{"compound": "cubic Ga1 Mg1 Rh1 Ti1", "space_group": "F-43m", "method": "r2SCAN", "elastic constant C11 [GPa]": 170, "elastic constant C12 [GPa]": 129, "elastic constant C44 [GPa]": 101}
{"compound": "rhombohedral B2 Mg1 O6 Pt1", "space_group": "R-3", "method": "r2SCAN", "elastic constant C15 [GPa]": 10.6}
{"compound": "monoclinic Ca1 S4 Sc1 Y2", "space_group": "P2/m", "method": "r2SCAN", "elastic constant C46 [GPa]": 25.2}
{"compound": "trigonal Ni1 O6 Rh1 Ru1", "space_group": "P-31c", "method": "r2SCAN+U", "elastic constant C11 [GPa]": 312, "elastic constant C12 [GPa]": 119, "elastic constant C13 [GPa]": 98.5, "elastic constant C33 [GPa]": 175, "elastic constant C44 [GPa]": 80.2, "elastic constant C15 [GPa]": -16.2}
{"compound": "SrGaSn3", "space_group": "C2/m", "method": "r2SCAN", "elastic constant C44 [GPa]": 9.0, "elastic constant C55 [GPa]": 15.9, "elastic constant C66 [GPa]": 12.4, "elastic constant C15 [GPa]": -1.6, "elastic constant C25 [GPa]": 2.8, "elastic constant C35 [GPa]": -4.9}
{"compound": "CaLa2Cr2Ti2O12", "space_group": "C2", "method": "r2SCAN+U", "elastic constant C46 [GPa]": -5.0}
{"compound": "La2MgIr2", "space_group": "C2/c", "method": "r2SCAN", "elastic constant C44 [GPa]": 28.6, "elastic constant C55 [GPa]": 34.6, "elastic constant C66 [GPa]": 33.2, "elastic constant C15 [GPa]": -10.8, "elastic constant C25 [GPa]": 13.0, "elastic constant C35 [GPa]": 5.8}
{"compound": "YNi4Ga8", "space_group": "I4/mmm", "method": "r2SCAN", "elastic constant C11 [GPa]": 237, "elastic constant C12 [GPa]": 93.0, "elastic constant C13 [GPa]": 74.3, "elastic constant C33 [GPa]": 227, "elastic constant C44 [GPa]": 64.6, "elastic constant C66 [GPa]": 68.9}
{"compound": "CsHSO4", "space_group": "P21/c", "method": "r2SCAN", "elastic constant C44 [GPa]": 11.3, "elastic constant C55 [GPa]": 6.3, "elastic constant C66 [GPa]": 7.4, "elastic constant C15 [GPa]": 0.1, "elastic constant C25 [GPa]": 0.2, "elastic constant C35 [GPa]": -6.4}
{"compound": "Ni2MnS6", "space_group": "C2/m", "method": "r2SCAN+rVV10", "elastic constant C11 [GPa]": 31.4, "elastic constant C12 [GPa]": 15.4, "elastic constant C13 [GPa]": 19.0, "elastic constant C22 [GPa]": 166, "elastic constant C23 [GPa]": 41.6, "elastic constant C33 [GPa]": 150}
{"compound": "monoclinic B2 Ba3 Se6", "space_group": "C2/m", "method": "r2SCAN+rVV10", "elastic constant C11 [GPa]": 34.6, "elastic constant C12 [GPa]": 21.0, "elastic constant C13 [GPa]": 18.3, "elastic constant C22 [GPa]": 68.4, "elastic constant C23 [GPa]": 18.1, "elastic constant C33 [GPa]": 62.7}
{"compound": "rhombohedral F6 Mg1 Rh1", "space_group": "R-3", "method": "r2SCAN", "elastic constant C15 [GPa]": -0.8}
{"compound": "BaAl2GeS6", "space_group": "P1", "method": "r2SCAN", "elastic constant C45 [GPa]": 3.4, "elastic constant C46 [GPa]": 1.6, "elastic constant C56 [GPa]": 3.6}
{"compound": "C16H30N2O4", "space_group": "C2", "method": "r2SCAN+rVV10", "elastic constant C11 [GPa]": 16.2, "elastic constant C12 [GPa]": 9.4, "elastic constant C13 [GPa]": 5.0, "elastic constant C22 [GPa]": 13.3, "elastic constant C23 [GPa]": 7.1, "elastic constant C33 [GPa]": 27.7}
{"compound": "V3S4", "space_group": "C2/m", "method": "r2SCAN", "elastic constant C44 [GPa]": 73.1, "elastic constant C55 [GPa]": 72.2, "elastic constant C66 [GPa]": 62.7, "elastic constant C15 [GPa]": -5.6, "elastic constant C25 [GPa]": 12.9, "elastic constant C35 [GPa]": 22.1}
{"compound": "Sr3CaRh", "space_group": "C2221", "method": "r2SCAN+rVV10", "elastic constant C44 [GPa]": 6.4, "elastic constant C55 [GPa]": 12.0, "elastic constant C66 [GPa]": 7.4}
{"compound": "triclinic C25H28O4", "space_group": "P1", "method": "r2SCAN+rVV10", "elastic constant C24 [GPa]": -1.8, "elastic constant C25 [GPa]": -0.4, "elastic constant C26 [GPa]": 0.4, "elastic constant C34 [GPa]": -3.3, "elastic constant C35 [GPa]": 0.5, "elastic constant C36 [GPa]": -1.8}
{"compound": "orthorhombic Mg1 P2", "space_group": "Pna2_1", "method": "r2SCAN", "elastic constant C11 [GPa]": 95.9, "elastic constant C12 [GPa]": 43.0, "elastic constant C13 [GPa]": 44.4, "elastic constant C22 [GPa]": 81.5, "elastic constant C23 [GPa]": 47.5, "elastic constant C33 [GPa]": 81.6}
{"compound": "orthorhombic Al3 Cu3 Sc1 Zr2", "space_group": "Amm2", "method": "r2SCAN", "elastic constant C11 [GPa]": 169, "elastic constant C12 [GPa]": 99.8, "elastic constant C13 [GPa]": 98.2, "elastic constant C22 [GPa]": 200, "elastic constant C23 [GPa]": 65.1, "elastic constant C33 [GPa]": 210}
{"compound": "monoclinic Ca3 Ga2 N4", "space_group": "C2/c", "method": "r2SCAN", "elastic constant C44 [GPa]": 84.4, "elastic constant C55 [GPa]": 79.9, "elastic constant C66 [GPa]": 77.7, "elastic constant C15 [GPa]": -10.7, "elastic constant C25 [GPa]": 21.2, "elastic constant C35 [GPa]": 15.0}
{"compound": "cubic Ga1 O1 Y3", "space_group": "Pm-3m", "method": "r2SCAN", "elastic constant C11 [GPa]": 170, "elastic constant C12 [GPa]": 51.6, "elastic constant C44 [GPa]": 49.1}
{"compound": "monoclinic Cr1 O4 Ta1", "space_group": "P2/c", "method": "r2SCAN+U", "elastic constant C11 [GPa]": 301, "elastic constant C12 [GPa]": 187, "elastic constant C13 [GPa]": 168, "elastic constant C22 [GPa]": 351, "elastic constant C23 [GPa]": 141, "elastic constant C33 [GPa]": 398}
{"compound": "monoclinic As1 O5 Sb1", "space_group": "C2/c", "method": "r2SCAN", "elastic constant C44 [GPa]": 29.6, "elastic constant C55 [GPa]": 89.7, "elastic constant C66 [GPa]": 42.4, "elastic constant C15 [GPa]": 16.4, "elastic constant C25 [GPa]": 34.0, "elastic constant C35 [GPa]": -21.3}
{"compound": "orthorhombic Ag1 Bi1 Ca2 S4", "space_group": "Fmm2", "method": "r2SCAN", "elastic constant C11 [GPa]": 100, "elastic constant C12 [GPa]": 27.0, "elastic constant C13 [GPa]": 38.5, "elastic constant C22 [GPa]": 105, "elastic constant C23 [GPa]": 25.1, "elastic constant C33 [GPa]": 91.1}
{"compound": "Ba2ZnGa4Al3", "space_group": "P-4m2", "method": "r2SCAN", "elastic constant C11 [GPa]": 92.3, "elastic constant C12 [GPa]": 25.2, "elastic constant C13 [GPa]": 40.6, "elastic constant C33 [GPa]": 92.8, "elastic constant C44 [GPa]": 40.4, "elastic constant C66 [GPa]": 37.0}
{"compound": "AuGaAl", "space_group": "P4/nmm", "method": "r2SCAN", "elastic constant C11 [GPa]": 141, "elastic constant C12 [GPa]": 67.3, "elastic constant C13 [GPa]": 90.2, "elastic constant C33 [GPa]": 132, "elastic constant C44 [GPa]": 36.1, "elastic constant C66 [GPa]": 21.6}
{"compound": "orthorhombic Al4 Pt1 Ru1 Y2", "space_group": "Amm2", "method": "r2SCAN", "elastic constant C44 [GPa]": 29.0, "elastic constant C55 [GPa]": 52.4, "elastic constant C66 [GPa]": 86.6}
{"compound": "tetragonal Au1 Zn4", "space_group": "I4/m", "method": "r2SCAN", "elastic constant C11 [GPa]": 140, "elastic constant C12 [GPa]": 95.7, "elastic constant C13 [GPa]": 95.7, "elastic constant C33 [GPa]": 138, "elastic constant C44 [GPa]": 20.6, "elastic constant C66 [GPa]": 24.4}
{"compound": "cubic Hf1 Ir1 Rh1 Sc1", "space_group": "F-43m", "method": "r2SCAN", "elastic constant C11 [GPa]": 192, "elastic constant C12 [GPa]": 182, "elastic constant C44 [GPa]": 71.6}
{"compound": "hexagonal Ag2 As1 Ba2 Sb1", "space_group": "P-6m2", "method": "r2SCAN+rVV10", "elastic constant C11 [GPa]": 110, "elastic constant C12 [GPa]": 37.4, "elastic constant C13 [GPa]": 26.0, "elastic constant C33 [GPa]": 63.1, "elastic constant C44 [GPa]": 29.0}
{"compound": "rhombohedral Ga1 In2 Zn1", "space_group": "R3m", "method": "r2SCAN", "elastic constant C11 [GPa]": 65.8, "elastic constant C12 [GPa]": 44.4, "elastic constant C13 [GPa]": 35.4, "elastic constant C33 [GPa]": 46.5, "elastic constant C44 [GPa]": 8.7, "elastic constant C14 [GPa]": -0.4}
{"compound": "triclinic C9H9Cl3", "space_group": "P-1", "method": "r2SCAN+rVV10", "elastic constant C11 [GPa]": 19.2, "elastic constant C12 [GPa]": 2.5, "elastic constant C13 [GPa]": 8.7, "elastic constant C22 [GPa]": 39.6, "elastic constant C23 [GPa]": 7.4, "elastic constant C33 [GPa]": 28.5}